DFT results

wurtz-kesterite Li₂ZnSnSe₄ by r2SCAN+rVV10 => unit-cell volume 391.0 Å³, number of formula units Z 2, volume per atom 24.44 Å³
Ni₅Cu (No. 123) by PBEsol => cell volume 63.13 Å³, number of atoms in the cell 6, volume per atom 10.52 Å³
BaHg (No. 166) by SevenNet-l3i5 (machine-learned potential) => unit cell volume (hexagonal axes, Z = 3) 225.9 Å³
KFeSn₃O₈ (No. 8) by PBE+U => unit cell volume 358.8 Å³, number of formula units Z 2
KNaVF5 (Cmcm) by PBE+U => cell volume (Z = 4) 504.0 Å³
Heusler Ir2MnAl (Fm-3m) by r2SCAN => unit cell volume (Z = 4) 219.4 Å³, volume per atom 13.71 Å³
MgAgCd2Te4 (Ama2) by PBEsol => unit cell volume (32 atoms) 1052 Å³
ZnZr(BO₃)₂ (No. 148) by HSE06 => cell volume V (hexagonal axes, Z = 3) 298.8 Å³
TaSe (No. 11) by r2SCAN+rVV10 => unit cell volume (Z = 34) 1384 Å³
MnTe (Cmc21) by HSE06 => volume of the conventional unit cell 260.1 Å³, number of formula units Z 4
La₃PbH (No. 221) by PBEsol => cell volume (Z = 1) 127.3 Å³, volume per atom 25.47 Å³
zinc thioaluminate (No. 227) by PBEsol => unit-cell volume (Z = 8) 991.9 Å³, volume per atom 17.71 Å³
YBi (Pm-3m) by rMS-RPBEl => unit cell volume 58.79 Å³, number of atoms in the cell 2, volume per atom 29.40 Å³
ThLa (No. 221) by PBEsol => volume of the conventional unit cell (2 atoms) 63.62 Å³
CeNiP (No. 194) by r2SCAN => unit cell volume 215.6 Å³, number of formula units Z 4
RbGeCl3 (P21/m) by PET-OMat-S (machine-learned potential) => cell volume V (10 atoms) 343.0 Å³